Calculated properties

| Crystal | Symmetry | Method | Electron density of states mass [m_e] | Effective density of conduction states at 300 K [per cm³] | Distance to the next conduction band of its spin [eV] | Hole mass [m_e] | Hole density of states mass [m_e] | Effective density of valence states at 300 K [per cm³] |
|---|---|---|---|---|---|---|---|---|
| Cs3K2P4 | C2/m | r2SCAN+rVV10 | 1.6 | 5.2e+19 | 0.60 | 2.4 | 4.5 | 2.4e+20 |